Calculated properties

Calculations on Zr3Au2In (P4/mmm) with PBEsol yield a volume of the conventional unit cell of 118.4 Å³, a number of formula units Z of 1 and a volume per atom of 19.74 Å³.

With r2SCAN, we obtain for ThPtSi (I41md) a volume of the conventional unit cell (Z = 4) of 256.2 Å³ and a volume per atom of 21.35 Å³.

Calculations on MoCo3Si5 (P3m1) with r2SCAN yield a volume of the conventional unit cell of 117.5 Å³ and a number of atoms in the cell of 9.

With MACE-MPA-0 (a learned potential that was trained on PBE), at its own relaxed structure and not DFT's, we obtain for KBO2 (potassium metaborate) (R-3c) a volume of the conventional unit cell (hexagonal axes, 72 atoms) of 1092 Å³.

Calculations on HfRh3B (Pm-3m) with vdW-DF2 yield a volume of the conventional unit cell of 75.18 Å³ and a number of formula units Z of 1.

With r2SCAN, we obtain for KCN (potassium cyanide) (Pmmn) a volume of the conventional unit cell of 135.4 Å³, a number of formula units Z of 2 and a volume per atom of 22.57 Å³.

Calculations on TbRu2Si2 (I4/mmm) with r2SCAN yield a volume of the conventional unit cell of 165.5 Å³ and a number of atoms in the cell of 10.

With PBEsol+D3, we obtain for Cs2SrCdBi2 (P-4m2) a volume of the conventional unit cell (Z = 1) of 244.4 Å³.

With HSE06, we obtain for BaIBr (Pnma) a volume of the conventional unit cell of 455.1 Å³ and a number of atoms in the cell of 12.

With PBE, we obtain for Nb3Ni8Al5 (Pm-3m) a volume of the conventional unit cell (Z = 1) of 211.5 Å³.

Calculations on Sc4BiSe3 (I4/mmm) with HSE12s+SOC yield a volume of the conventional unit cell of 350.1 Å³, a number of atoms in the cell of 16 and a volume per atom of 21.88 Å³.

Calculations on InGaN2 (Pmc21) with r2SCAN yield a volume of the conventional unit cell of 106.7 Å³ and a number of atoms in the cell of 8.

Calculations on ZrIr (Cmcm) with PET-OMat-S (machine-learned potential) yield a volume of the conventional unit cell of 286.9 Å³, a number of atoms in the cell of 16 and a volume per atom of 17.93 Å³.

Calculations on Sc4TaN5 (C2/m) with r2SCAN yield a volume of the conventional unit cell (Z = 2) of 221.4 Å³.

Calculations on Ni14RhAu (Amm2) with r2SCAN yield a volume of the conventional unit cell of 362.9 Å³, a number of formula units Z of 2 and a volume per atom of 11.34 Å³.

Calculations on SrTaBiO6 (P312) with PBEsol yield a volume of the conventional unit cell (Z = 1) of 137.2 Å³.

With PET-OMat-S (machine-learned potential), we obtain for GaAlP2 (P3m1) a volume of the conventional unit cell of 83.59 Å³ and a number of formula units Z of 1.

With RPBE, we obtain for CoNiO2 (R-3m) a volume of the conventional unit cell (hexagonal axes) of 115.3 Å³ and a number of formula units Z of 3.

Calculations on RbLiCdF6 (P312) with HSE03 yield a volume of the conventional unit cell of 156.4 Å³ and a number of formula units Z of 1.

With PET-OMat-S (machine-learned potential), we obtain for delafossite cuprous aluminate (R-3m) a volume of the conventional unit cell (hexagonal axes, 12 atoms) of 122.4 Å³ and a volume per atom of 10.20 Å³.

Calculations on FeHPO4·H2O (P21) with r2SCAN+U yield a volume of the conventional unit cell (Z = 2) of 212.8 Å³.

Calculations on InSb2O4Cl (P4/mmm) with optB88-vdW yield a volume of the conventional unit cell of 127.0 Å³, a number of atoms in the cell of 8 and a volume per atom of 15.87 Å³.

Calculations on B1 rubidium fluoride with AM05 yield a volume of the conventional unit cell of 185.0 Å³ and a number of formula units Z of 4.

With r2SCAN, we obtain for alpha-copper pyroarsenate a volume of the conventional unit cell of 553.5 Å³ and a number of atoms in the cell of 44.